Q: What does rMS-RPBEl give for theta-Al2Cu?
A: The formation energy is -0.20 eV/atom.
Measurements on it find a formation enthalpy of -9.75 kcal/mol, or -0.141 eV/atom (298 K).

Q: What does r2SCAN+D3(BJ) give for AgSe2O5 [C2/c] (remark: doubtful)?
A: The formation energy is -0.67 eV/atom.

Task: estimate the r²SCAN result for orthorhombic In1 Ir5 Sc6 [Immm, orthorhombic].
Answer: formation energy -0.98 eV/atom

Task: estimate the MS0 result for In2GeF4 [I4/mmm] (remark: doubtful: it includes the strain energy of another functional's geometry).
Answer: formation energy -1.70 eV/atom

Task: estimate the r²SCAN result for Y2Ir5Zn5 [Pmmm].
Answer: formation energy -0.51 eV/atom

Task: estimate the MS0 result for orthorhombic Ag1 In1 Se2 [Pmn21, orthorhombic].
Answer: formation energy -0.35 eV/atom
As measured, Ag1 In1 Se2 (I-42d) has a formation enthalpy of -241.8 kJ/mol.

Task: estimate the r²SCAN result for rhombohedral C1 Y5 [R-3m, rhombohedral].
Answer: formation energy -0.20 eV/atom

Q: What does HSE06 give for Ti2W2Ru [I4/mmm]?
A: The formation energy is -0.43 eV/atom.

Q: What does HSE06 give for orthorhombic C1 Zr3 [Immm, orthorhombic] (remark: doubtful: it includes the strain energy of another functional's geometry)?
A: The formation energy is -0.50 eV/atom.

Task: estimate the PBEsol result for orthorhombic Mo3 Nb2 Si1 [Cmmm, orthorhombic].
Answer: formation energy -0.18 eV/atom

Task: estimate the r²SCAN result for tetragonal Al1 Na1 Si1 Te4 [I-4, tetragonal].
Answer: formation energy -0.51 eV/atom

Q: What does r²SCAN give for hexagonal La2 Ni12 Si7 [P-6, hexagonal]?
A: The formation energy is -0.60 eV/atom.